Q: What does r2SCAN+rVV10 give for FrYHgSe3 in Cmcm, no. 63?
A: The distance between the nearest mercury and selenium atoms is 2.60 Å, the distance between the nearest yttrium and selenium atoms is 2.90 Å and the distance between the nearest francium and selenium atoms is 3.67 Å.

Q: What does PBEsol+U give for Cu2MgMn3O8 in P4332, no. 212?
A: The static relative permittivity is 13.6.

Task: estimate the DFT (PBEsol) result for MgGaF5 in C2/c, no. 15 ((100) biaxial strain, ε = -3.6%).
Answer: V/N 11.1 Å³ per atom

Task: estimate the r2SCAN+rVV10 result for La3BiS2 in P-3m1, no. 164.
Answer: N(E_F) 0.43 per eV per atom

Q: What does r2SCAN+U+rVV10 give for NaCaCrCl6 in P-31c, no. 163?
A: The in-plane (ab) hole effective mass is 8.8 m_e and the hole effective mass along c is 4.4 m_e.

Task: estimate the WC result for Sc2InYN4 in P4mm.
Answer: electron effective mass m* 0.24 m_e

Task: estimate the hybrid DFT (HSE06) result for the (100) surface of Sr2Sn(OH)8 in P21/c (ending in H (out of OH) over O, H, O (out of OH) and Sr, from the bulk band edges).
Answer: E_vac − E_CBM 1.47 eV

Task: estimate the PET-OMat-S (machine-learned potential) result for NiPdAu7 in P-31m, no. 162.
Answer: ΔE_f 0.00 eV per atom

Task: estimate the r2SCAN+rVV10 result for yttrium oxytelluride in I4/mmm, no. 139.
Answer: E_surf of the energetically most favourable (001) termination 0.886 J/m²

Task: estimate the r2SCAN+rVV10 result for amorphous Ti39Hf37Zr24 oxide (remark: a learned potential made the glass; this method failed its lab check; its conductivities tend to be low).
Answer: thermal conductivity at 100 K from Allen-Feldman theory 0.409 W m-1 K-1, thermal conductivity at 150 K from Allen-Feldman theory 0.592 W m-1 K-1, thermal conductivity at 200 K from Allen-Feldman theory 0.733 W m-1 K-1, thermal conductivity at 250 K from Allen-Feldman theory 0.837 W m-1 K-1, thermal conductivity at 400 K from Allen-Feldman theory 1.01 W m-1 K-1 and thermal conductivity at 500 K from Allen-Feldman theory 1.06 W m-1 K-1

Q: What does r2SCAN+rVV10 give for a self-trapped hole (STH) in Bi4In2S9 in P-3c1, no. 165 (remark: no self-trapped carrier was found)?
A: The polaron self-trapping energy is 0.00 eV.

Q: What does hybrid DFT (HSE06) give for CoMoF6 in R-3, no. 148 (remark: not the ground state)?
A: The lowest optical-branch frequency at the BZ center (negative for an imaginary mode) is 59.56 cm^-1.

Q: What does r2SCAN+rVV10 give for NiSbSe4 in C2/m, no. 12 (under an applied pressure of 0.5 GPa)?
A: The near-Fermi-level density of states (DOS, window half-width ≈ 0.2 eV) is 0.613 states/eV per atom.

Task: estimate the PET-MAD-S 1.6 (machine-learned potential) result for a neutral Sb-on-In antisite in InAlPSb in Pmc21 (32-atom cell, from the pure elements).
Answer: formation energy 1.82 eV

Task: estimate the DFT (r2SCAN) result for CaInAl in Pnma, no. 62.
Answer: plasma frequency 3.32 eV, square root of the mean-square Fermi velocity 5.82 ×10⁵ m/s, electrical resistivity times electron MFP 27.7 ×10⁻¹⁶ Ω m², lowest plasma frequency ω_p 2.58 eV, maximum plasma frequency 3.67 eV and ρ × λ (best axis) 23.6 ×10⁻¹⁶ Ω m²

Task: estimate the r2SCAN+U+rVV10 result for CuZn2Cl6 in C2/c, no. 15.
Answer: mean Bader effective charge Q_B of Cu 1.02 e, mean Bader effective charge Q_B of Zn 1.18 e and mean Bader effective charge Q_B of Cl -0.56 e